Computed values

MgPbSeS (No. 109) was studied in DFT-HSE06, where its volume of the unit cell equals 383.2 Å³ and its number of atoms in the cell equals 16.
Within DFT-r2SCAN, LaAg4Ga2 (I4/mmm) is found to have a conventional cell volume (14 atoms) of 272.0 Å³.
Within DFT-r2SCAN, L21 ScPd2In is found to have a volume of the unit cell (16 atoms) of 278.6 Å³.
Within DFT-r2SCAN, MgAuAs (P63mc) is found to have a unit cell volume of 117.7 Å³ and a number of formula units Z of 2.
Within DFT-HSE06, GaAl3P3As (No. 160) is found to have a conventional cell volume (hexagonal axes) of 505.9 Å³, a number of formula units Z of 3 and a volume per atom of 21.08 Å³.
manganese uranate (No. 166) was studied in r2SCAN+rVV10, where its cell volume V (hexagonal axes) equals 210.2 Å³ and its number of atoms in the cell equals 18.
Within SevenNet-0+D3(BJ) (machine-learned potential), NaCuIn2Se4 (No. 39) is found to have a cell volume V (Z = 4) of 873.0 Å³.
Within SevenNet-l3i5 (machine-learned potential), YScCu2O4 (No. 164) is found to have a conventional cell volume of 115.3 Å³ and a number of formula units Z of 1.
K6Fe6SnSi17O48 (No. 1) was studied in r2SCAN+U, where its cell volume V (Z = 1) equals 1153 Å³.
TaFeSb (No. 186) was studied in DFT-r2SCAN, where its volume of the unit cell equals 101.7 Å³ and its number of atoms in the cell equals 6.
Within r2SCAN+U, Mn7O12 (P-1) is found to have a cell volume V of 206.5 Å³ and a number of atoms in the cell of 19.
Within BEEF-vdW, Hf2V2CN2 (No. 44) is found to have a unit cell volume (14 atoms) of 166.5 Å³.